Within GGA-PBEsol, PdSe2 in Pa-3 (at 8 GPa) is found to have a softest optical mode frequency at q = 0 (negative if unstable) of 52.13 1/cm.
h-MnInO3 in P63cm, No. 185 (600 K) was studied in r²SCAN+U, where its lattice thermal conductivity along the a axis equals 2.7 W/m-K, its b-axis lattice thermal conductivity equals 2.7 W/m-K and its lattice thermal conductivity κl in the c direction equals 3.6 W/m-K.
O1 P3 Zr4 in Cmmm, No. 65 was studied in HSE, where its calculated E_gap equals 0.00 eV.
A complex of silicon on the carbon site and titanium incorporated on the silicon sublattice in 4H-SiC was studied in HSE, where its pair binding energy for Fermi energy at the valence band edge (isolated defects minus complex) equals 1.31 eV, its pair binding energy for Fermi energy at mid-gap (isolated defects minus complex) equals 0.38 eV, its pair binding energy for Fermi energy at the conduction band edge (isolated defects minus complex) equals 0.47 eV and its pair binding energy for neutral pair from neutral constituents (isolated defects minus complex) equals 0.38 eV.
the LaGaO3/BaTiO3 heterojunction on a (001) BaTiO3 substrate was studied in a dielectric-dependent hybrid + spin-orbit coupling, where its valence band offset ΔEv (positive if lower in BaTiO3) equals -0.335 eV, its calculated bandgap of LaGaO3 equals 5.449 eV and its calculated bandgap of BaTiO3 equals 3.187 eV.
Within r²SCAN+rVV10, the TaSe2–1L-GaSe interface is found to have a work per unit area to rigidly separate the interface of 0.249 J/m2, a vertical separation dz at the interface of 3.48 Å, a work function Φ of the contact of 5.61 eV and a vacuum-level shift ΔE_vac upon sheet adsorption of -0.233 eV.
Y3Rh4In7 in C2/m was studied in r²SCAN, where its Y-4d N(EF) per eV per Y atom equals 0.57, its Rh-4d N(EF) per eV per Rh atom equals 0.51, its In-5s N(EF) per eV per In atom equals 0.043 and its In-5p N(EF) per eV per In atom equals 0.35.
Within r²SCAN+rVV10, Cl8 Ga2 Rb1 Tl1 in R-3, No. 148 is found to have a mean net atomic charge of Rb from Bader analysis of 0.90 e, a mean net atomic charge of Tl from Bader analysis of 0.81 e, a mean net atomic charge of Ga from Bader analysis of 1.65 e and a mean net atomic charge of Cl from Bader analysis of -0.63 e.
Within r²SCAN, Zr2Ir2Ga in Immm is found to have a Re εr at 633 nm wavelength of -0.48 and an optical dielectric constant (imaginary part, 633 nm) of 13.
As4 Ca2 Sc1 Zr1 in P2/m, No. 10 was studied in r²SCAN, where its C46 equals 20.5 GPa.
Ge1 S2 Se6 Sn3 in P3m1, No. 156 ((0001) biaxial strain, ε∥ = +1.6%, ε⊥ = 0) was studied in rVV10, where its strain-induced change in total energy equals 5.000 meV atom⁻¹ and its mean in-plane stress σ∥ (positive = tensile) equals 1.855 GPa.
Within an optimally tuned hybrid with spin-orbit coupling, Rb2CdSnTe4 in I-42m is found to have a calculated E_gap of 1.70 eV.
Within HSE06 + spin-orbit coupling, As2 Ca2 O1 Sr2 in I4/mmm, No. 139 is found to have an intrinsic Seebeck coefficient along the a axis at 900 K of -375 uV/K and an undoped c-axis Seebeck coefficient at 900 K of -532 uV/K.
Ag2Au3Zn4 in C2/m was studied in r²SCAN, where its C11 equals 185 GPa, its C12 equals 102 GPa, its C13 equals 83.7 GPa, its C22 equals 186 GPa, its C23 equals 85.5 GPa and its C33 equals 180 GPa.
Ag1 Mg1 Sn2 Te4 in P2/m, No. 10 was studied in r²SCAN+rVV10, where its optical absorption per unit volume of a small spherical particle in water between 400 and 700 nm equals 7.4 μm²/μm³ and its optical absorption per unit volume of a small spherical particle in water between 700 and 1350 nm equals 3.9 μm²/μm³.
rhombohedral KNbO3 ((11-20) in-plane biaxial strain of -1.5%) was studied in DD-RSH-CAM, where its calculated min. direct gap equals 5.704 eV.
Within r²SCAN+rVV10 shifted to the HSE06 gap, Cs2RbMgCl5 in Immm is found to have a refractive index at 589 nm for light polarized along a of 1.64, a refractive index along the b axis at 589 nm of 1.63 and a nc(589 nm) of 1.65.
Within r²SCAN, Mo3Ru2N in P4132 is found to have a principal component of the electric field gradient at the molybdenum site of 4.92 ×10²¹ V/m², a (Vxx − Vyy)/Vzz at the Mo site of 0.44, a Mo quadrupolar coupling constant CQ (absolute value) of 2.61 MHz, a position of the highest-frequency peak in the molybdenum NQR spectrum of 0.757 MHz, a principal component of the electric field gradient at the ruthenium site of -0.92 ×10²¹ V/m² and a (Vxx − Vyy)/Vzz at the Ru site of 0.00.
Cs1 Mo3 S3 in P63/m, No. 176 was studied in r²SCAN, where its calculated density equals 5.05 g cm⁻³, its energy relative to competing phases equals -64 meV atom⁻¹ and its energy of cohesion equals 4.74 eV per atom.
CaCrO3 in Pm-3m was studied in SCAN+rVV10 (remark: not the ground state), where its ΔHf equals -2.70 eV per atom.
Within r²SCAN with HSE06 band edges, Si on Ga's site in AgZn3GaS5 in P1 (site 1a at 0.51 0.73 0.2) is found to have a number of unpaired spins in charge state +1 of 0.00, a number of unpaired spins in charge state 0 of 1 and a number of unpaired spins in charge state -1 of 0.00.
Within r²SCAN, Al2 Cr1 Fe5 in I4/mmm, No. 139 (remark: doubtful: it relaxed to a cell whose proportions differ from the given one's by over 8%) is found to have a calculated E_gap of 0.00 eV.
HfTiNi2Si2 in R3m (-0.5% biaxial strain in the (0001) plane) was studied in HSE, where its perpendicular strain ε⊥ along the (0001) normal equals 0.323 %.
Indium incorporated on the tin sublattice (site 1 of 3) in As6 Bi2 Sn3 in Cm, No. 8 (1 in every 9 substituted) was studied in PET-OMAD-S (machine-learned potential), where its substitutional energy equals 0.03 eV.
X1-La2SiO5(100) covered by face-centered cubic Ag(111) was studied in r²SCAN+rVV10 (remark: this method failed a lab check: work of separation), where its W_sep equals 0.748 J/m2.
Al1 La2 Si1 in P21/m, No. 11 was studied in PET-MAD-S 1.6 (machine-learned potential), where its cell volume per atom equals 27.5 Å³ per atom.
AlIrO4 in Cmmm was studied in r²SCAN, where its K0 equals 250 GPa.
YSbO4 in Cmmm was studied in DFT-LDA, where its hole conductivity effective mass (directional harmonic mean) equals 1.869 m_0, its shear modulus (VRH average) equals 80.59 GPa, its polycrystalline Young's modulus (Hill) equals 210.6 GPa, its ν (Hill average) equals 0.307 and its longitudinal wave speed cL in a polycrystal equals 6.971 km/s.
Within PBE0, Ti on Hf's site next to a vacancy of Hf in monoclinic HfO2 in P21/c (remark: the host may rearrange around Ti_Hf–v_Hf(0); Ti_Hf–v_Hf can rearrange into a lower defect; the host may rearrange around v_Hf(0)) is found to have a pair binding energy for (Ti_Hf-V_Hf)⁰ from Ti_Hf⁰ + V_Hf⁰ (isolated defects minus complex) of 0.43 eV.
Ni1 O2 in P63mc, No. 186 (600 K) was studied in r²SCAN+U+rVV10, where its median group velocity of heat-carrying phonons along the direction of lowest thermal conductivity equals 1.5 km/s and its median relaxation time τ of the heat carriers in the most thermally resistive direction equals 13 ps.
Conduction electrons in H4 Mg1 Sr1 in Cmc21, No. 36 was studied in r²SCAN + spin-orbit coupling, where its S at carrier concentration 1e+18 cm⁻³ and T = 600 K equals -678 uV/K, its S at carrier concentration 1e+19 cm⁻³ and T = 600 K equals -480 uV/K, its S at carrier concentration 1e+20 cm⁻³ and T = 600 K equals -286 uV/K and its S at carrier concentration 1e+21 cm⁻³ and T = 600 K equals -119 uV/K.
Within SCAN, Ni2CuIn in Pmmm is found to have a cell volume per atom of 12.8 Å³ per atom.